Computed values

r²SCAN run on BaSnTeO6 (space group P-31c, trigonal) finished: energy above hull = 0.0 meV/atom, cohesive energy = 4.69 eV/atom, density = 5.56 g/cm³, formation energy with spin-orbit coupling = -1.945 eV/atom
GGA-PBEsol run on NbCoGe (space group F-43m, cubic), (110) face, film thickness 14.0 Å finished: surface electron affinity = 4.26 eV
r²SCAN run on CuC2N3 (space group Pnma), +2% biaxial strain in the (001) plane finished: lattice constant a = 15.67 Å, lattice constant b = 3.548 Å, lattice constant c = 5.981 Å, density = 2.589 g/cm³, mean distance to the nearest neighbour = 1.297 Å, shortest distance from Cu to its first shell of neighbours = 1.808 Å
SevenNet-l3i5 (machine-learned potential) run on PbSiGe6 (space group I-4, tetragonal) finished: energy of formation = 0.09 eV/atom
r2SCAN+rVV10 run on K3Ag3Sb2 (space group R-3m, rhombohedral) finished: mean electron mass = 0.30 m_e
r²SCAN run on LiCuIn2S4 (space group I-4) finished: density = 4.06 g/cm³, energy above competing phases = 4 meV/atom, cohesive energy = 3.63 eV/atom
rev-vdW-DF2 run on ZrSeTe (space group P2_1/m, monoclinic) finished: volume = 28.1 Å³/atom
r²SCAN run on Ni6GaSn (space group P4/mmm) finished: shear modulus = 88.6 GPa, Young's modulus = 230 GPa, Poisson ratio = 0.30, density = 9.49 g/cm³, hydrostatic bulk modulus = 193 GPa, universal anisotropy index = 0.67